Computed values

| compound | space group | system | functional | cleavage energy [J/m2] |
|---|---|---|---|---|
| CaSb2O4 | C2/m | free-standing 2D crystal, 2 layers | PET-OMAD-S+D3(BJ) (machine-learned potential) | 0.58 |
| TaMo4S10 | Cm | sheet, 2 layers | r2SCAN+D3(BJ) | 0.50 |
| ordered ZrSe1.5Te0.5 | Cm | free-standing 2D crystal, 1 layer | r2SCAN+D3(BJ) | 0.34 |
| MoSSe | R3m | free-standing 2D crystal, 4 layers | rVV10 | 0.49 |
| SiSe2 | P-4m2 | free-standing 2D crystal, 2 layers | rVV10 | 0.35 |
| ordered SnS1.5Se0.5 | P-1 | free-standing 2D crystal, 1 layer | rVV10 | 0.32 |
| PdZrMoSe6 | Cm | sheet, 2 layers | r2SCAN+D3(BJ) | 0.49 |
| GaSF | Pnnm | free-standing 2D crystal, 3 layers | PET-OMat-S+D3(BJ) (machine-learned potential) | 0.37 |